Simulation summary

monoclinic Ir<sub>2</sub>RhP<sub>3</sub>I<sub>5</sub>Cl in Cm, #8; r2SCAN+D3(BJ) (remark: doubtful: the gap is so narrow that the bands may be inverted); orientationally averaged effective hole mass (harmonic average): 0.559 mₑ
full-Heusler YPd<sub>2</sub>Sn; r2SCAN meta-GGA; clean-limit coherence length (r2SCAN): 32 nm; r2SCAN superconducting gap anisotropy on the Fermi surface: 52 %
L21 Ni<sub>2</sub>TiIn; r2SCAN meta-GGA; phonon cutoff energy: 31 meV
rhombohedral Y<sub>3</sub>Mg<sub>2</sub>TiS<sub>8</sub> in R-3m, #166; r2SCAN meta-GGA; mean phonon frequency ⟨ω⟩ for Y atoms: 148 1/cm; mean phonon frequency ⟨ω⟩ for Mg atoms: 237 1/cm; mean phonon frequency ⟨ω⟩ for Ti atoms: 187 1/cm; mean phonon frequency ⟨ω⟩ for S atoms: 233 1/cm
Cu2CdSiS4 in Pmn21, In on Cd's site; r2SCAN with HSE06 band edges; unpaired-electron count n<sub>unp</sub> at a net charge of +1: 0.00; unpaired-electron count n<sub>unp</sub> at a net charge of 0: 1; unpaired-electron count n<sub>unp</sub> at a net charge of -1: 0.00
triclinic CuZn<sub>3</sub>InS<sub>5</sub> in P1, #1; r2SCAN meta-GGA (remark: signs depend on the cell's orientation); piezoelectric matrix element d<sub>31</sub> (strain-charge form): 0.0 pC/N; piezoelectric matrix element d<sub>32</sub> (strain-charge form): 0.1 pC/N; piezoelectric matrix element d<sub>33</sub> (strain-charge form): -0.1 pC/N; piezoelectric matrix element d<sub>34</sub> (strain-charge form): 0.1 pC/N; piezoelectric matrix element d<sub>35</sub> (strain-charge form): -4.4 pC/N; piezoelectric matrix element d<sub>36</sub> (strain-charge form): 0.0 pC/N
Ti<sub>4</sub>P<sub>3</sub>/Ge(110) Schottky contact; r2SCAN with HSE06 band edges (remark: this method failed its lab check); Φ<sub>Bn</sub>: 0.53 eV; Φ<sub>Bp</sub>: 0.13 eV
orthorhombic Ca<sub>4</sub>GaN in Cmcm, #63; r2SCAN+rVV10; net spin moment: 0.04 Bohr magnetons per atom
cubic TaPtTl in F-43m, #216; GGA-PBEsol; electron effective mass: 0.70 mₑ
monoclinic Ir(SH)S in P2<sub>1</sub>/m, #11; r2SCAN+rVV10 shifted to the HSE06 gap; calculated onset energy in excess of the band gap E<sub>g</sub>: 0.24 eV; E<sub>onset</sub> (direct absorption, α = 10/μm): 2.97 eV; linear absorption coefficient (direct transitions, 589 nm): 0.00 per μm; η<sub>max</sub> of an ideal 0.5 μm thick solar cell (direct transitions only): 10.6 %
trigonal SrRu<sub>2</sub>O<sub>6</sub> in P-31m, #162, Sr 3d5/2 core-level photoemission; HSE06 hybrid DFT; core-electron binding energy (CEBE) measured from the VB top: 129.76 eV
BaAu2BiAs in P21/m; r2SCAN+rVV10; imaginary part of the dielectric constant due to interband transitions at 0.5 eV: 36; imaginary part of the dielectric constant due to interband transitions at 0.75 eV: 22; imaginary part of the dielectric constant due to interband transitions at 1 eV: 14; imaginary part of the dielectric constant due to interband transitions at 1.25 eV: 14; imaginary part of the dielectric constant due to interband transitions at 1.5 eV: 15; imaginary part of the dielectric constant due to interband transitions at 2 eV: 17